First-principles data

Task: estimate the r2SCAN+SOC result for free carriers (electrons) in SnB2O3F2 (space group P31m).
Answer: Seebeck coefficient (1e+18 cm⁻³ doping, 900 K) -762 uV/K, Seebeck coefficient (1e+19 cm⁻³ doping, 900 K) -564 uV/K, Seebeck coefficient (1e+20 cm⁻³ doping, 900 K) -366 uV/K and Seebeck coefficient (1e+21 cm⁻³ doping, 900 K) -177 uV/K

Task: estimate the DFT (PBEsol) result for LiTlO2 (space group P3m1).
Answer: single-crystal elastic constant C13 50.02 GPa, single-crystal elastic constant C33 133.2 GPa, single-crystal elastic constant C44 16.23 GPa, VRH Poisson's ratio 0.358, longitudinal sound velocity vl (polycrystalline) 4.022 km s⁻¹ and aggregate shear-wave velocity VS 1.892 km s⁻¹